DFT results

With r2SCAN+rVV10, we obtain for Ra3BiBO3 [Pmn21, #31] a unit cell volume of 442.6 Å³ and a number of formula units Z of 2.

Calculations on CsZnTlF4 [Fmm2] with GAM yield a cell volume (Z = 4) of 549.3 Å³.

Calculations on ordered Si0.5Ge0.5 [P63mc, #186] with PET-OMat-S (machine-learned potential) yield a unit cell volume of 263.4 Å³ and a number of atoms in the cell of 12.

With r2SCAN+D3(BJ), we obtain for AuAsSe [Pca21, #29] a volume of the conventional unit cell (Z = 4) of 277.0 Å³.

Calculations on MnCo2Ge [Fm-3m, #225] with SevenNet-l3i5 (machine-learned potential) yield a cell volume V of 188.6 Å³ and a number of formula units Z of 4.

Calculations on K2TiWO6 [R3m, #160] with r²SCAN yield a volume of the conventional unit cell (hexagonal axes) of 367.2 Å³, a number of atoms in the cell of 30 and a volume per atom of 12.24 Å³.

With DFT-LDA, we obtain for Ga3P2As [I-4m2, #119] a cell volume V (Z = 2) of 244.4 Å³.

With r²SCAN, we obtain for PbGeSi8 [R3m, #160] a unit cell volume (hexagonal axes) of 660.0 Å³, a number of formula units Z of 3 and a volume per atom of 22.00 Å³.

With DFT-LDA, we obtain for Sr3Al2In4 [C2/m, #12] a unit cell volume (18 atoms) of 485.9 Å³.

Calculations on AgBi2 [P21/m, #11] with MACE-MPA-0 (machine-learned potential) yield a volume of the conventional unit cell (6 atoms) of 177.0 Å³ and a volume per atom of 29.49 Å³.

With HSE, we obtain for PbCdSn2Se4 [Pmmm, #47] a cell volume V of 213.4 Å³, a number of formula units Z of 1 and a volume per atom of 26.68 Å³.

Calculations on SnSbO2Br [Cmcm] with r²SCAN yield a unit cell volume (Z = 4) of 385.8 Å³.

Calculations on pyrite-type GeO2 with HSE yield a cell volume (Z = 4) of 102.6 Å³.

With r²SCAN, we obtain for SnO2 [I4/m, #87] a unit cell volume of 362.2 Å³ and a number of atoms in the cell of 24.

Calculations on InBi5 [P-62m, #189] with GGA-PBEsol yield a cell volume (6 atoms) of 177.3 Å³.

With r²SCAN, we obtain for Ge2ON2 [C2/m, #12] a volume of the unit cell of 205.0 Å³ and a number of atoms in the cell of 20.

Calculations on RbPb2Br5 [I4/mcm, #140] with revPBE yield a unit-cell volume (32 atoms) of 1253 Å³.

With PET-OMat-S (machine-learned potential), we obtain for PbSi2 [I4/mmm, #139] a unit-cell volume (Z = 2) of 127.3 Å³ and a volume per atom of 21.22 Å³.

With optB88-vdW, we obtain for orthorhombic Sb2S3 a unit cell volume (20 atoms) of 512.7 Å³ and a volume per atom of 25.63 Å³.

Calculations on Sc3Hf2TaCo6 [Cmmm] with HSE yield a cell volume V of 386.4 Å³, a number of atoms in the cell of 24 and a volume per atom of 16.10 Å³.

With GGA-PBEsol, we obtain for Rh8Ag [I4/mmm, #139] a conventional cell volume of 254.3 Å³ and a number of formula units Z of 2.

With r²SCAN, we obtain for TaMnAl5Si [P4/mmm, #123] a unit cell volume (8 atoms) of 116.9 Å³.

With GGA-PBE, we obtain for In3GaTe4 [I422, #97] a volume of the conventional unit cell of 512.3 Å³ and a number of formula units Z of 2.

With MS1, we obtain for TaZr3CN3 [Pmm2, #25] a unit-cell volume of 94.84 Å³ and a number of atoms in the cell of 8.